Calculated properties

crystal, space group, theory, result
tetragonal CaTi2O4, "I4_1/a, no. 88", r2SCAN+U, cell volume (28 atoms) 353.9 Å³
C18H12N2O6, P-1, r2SCAN+rVV10, cell volume 739.5 Å³; number of atoms in the cell 76
B19 TiPd, Pmma, r2SCAN-L, cell volume (4 atoms) 62.60 Å³; volume per atom 15.65 Å³
orthorhombic La3Ge2Si, "Pnma, no. 62", DFT-r2SCAN, cell volume (24 atoms) 639.1 Å³
NbTiN2, P3m1, DFT-PBE, cell volume 50.79 Å³; number of formula units Z 1
rutile GeO2, -, BLYP, cell volume 60.24 Å³; number of formula units Z 2
dolomite-type MgCdC2O6, R-3, PET-OMat-S (machine-learned potential), cell volume (hexagonal axes) 323.3 Å³; number of atoms in the cell 30
tetragonal IrAu2, "I4/mmm, no. 139", DFT-r2SCAN, cell volume (Z = 2) 98.44 Å³
Sr3Tl2As4, C2/m, DFT-PBEsol, cell volume (Z = 2) 504.7 Å³; volume per atom 28.04 Å³
Na2Ba2(O2)3, P21/c, DFT-r2SCAN, cell volume 304.0 Å³; number of formula units Z 2; volume per atom 15.20 Å³
monoclinic LiAl5Sb4Te2, "Cm, no. 8", r2SCAN+rVV10, cell volume (Z = 2) 700.8 Å³; volume per atom 29.20 Å³
ZnSc2S4, Fd-3m, DFT-r2SCAN, cell volume (56 atoms) 1155 Å³
tetragonal BaCaSn6, "P4/mmm, no. 123", DFT-r2SCAN, cell volume (8 atoms) 229.1 Å³
monoclinic Ba2GeTe4, "P2_1/m, no. 11", SCAN+rVV10, cell volume (Z = 2) 530.1 Å³
cubic PdPtSi, "F-43m, no. 216", vdW-DF3-opt2, cell volume (12 atoms) 185.4 Å³
orthorhombic Th4FeCoC4H2, "Pmmm, no. 47", DFT-r2SCAN, cell volume (12 atoms) 179.5 Å³